{"compound": "BeHg4S3Te2", "space_group": "R3m", "method": "LDA", "remark": "doubtful: it includes the strain energy of another functional's geometry", "formation energy [eV per atom]": -0.2}
{"compound": "Y₅ScZn₆", "space_group": "Cmmm, no. 65", "method": "r²SCAN", "formation energy [eV per atom]": -0.4}
{"compound": "Ca₂Ni₃As", "space_group": "R3̄m, no. 166", "method": "r²SCAN", "formation energy [eV per atom]": -0.4}
{"compound": "scheelite-type strontium molybdate", "space_group": "I4₁/a, no. 88", "method": "PBE", "formation energy [eV per atom]": -2.6, "lab value": "formation enthalpy -370.3 kcal/mol (298 K)"}
{"compound": "GaAl₄N₂P₃", "space_group": "I4̄m2, no. 119", "method": "LDA", "formation energy [eV per atom]": -0.8}
{"compound": "In₅BiSb₃As", "space_group": "R3m, no. 160", "method": "r2SCAN+rVV10", "formation energy [eV per atom]": -0.2}
{"compound": "Lu₂TeS", "space_group": "R3̄m, no. 166", "method": "LDA", "formation energy [eV per atom]": -1.7}
{"compound": "ScMn₂C₂", "space_group": "Fddd, no. 70", "method": "r²SCAN", "formation energy [eV per atom]": -0.2}
{"compound": "CdSnAsSb", "space_group": "Cc, no. 9", "method": "HSE06", "remark": "doubtful: it includes the strain energy of another functional's geometry", "formation energy [eV per atom]": -0.1}
{"compound": "Ba2CeScO6", "space_group": "I4/m", "method": "r²SCAN", "formation energy [eV per atom]": -3.2}
{"compound": "Cs₂Na₂STe", "space_group": "P4mm, no. 99", "method": "PBEsol", "formation energy [eV per atom]": -1.0}
{"compound": "LaPtAl3", "space_group": "I4mm", "method": "r²SCAN", "formation energy [eV per atom]": -0.9}